Calculated properties

r2SCANh predicts that C-type Lu₂O₃ has a unit cell volume (Z = 16) of 1110 Å³.

PBEsol predicts that CsAlF4 (space group P4/mmm) has a unit cell volume of 89.55 Å³ and a number of atoms in the cell of 6.

PET-OMat-S (machine-learned potential) predicts that AuIn₄Sb₅ (space group R3m) has a unit cell volume (hexagonal axes) of 1051 Å³ and a number of atoms in the cell of 30.

PBE predicts that Ba2TiMoO6 (space group Fm-3m) has a volume of the conventional unit cell (40 atoms) of 530.9 Å³.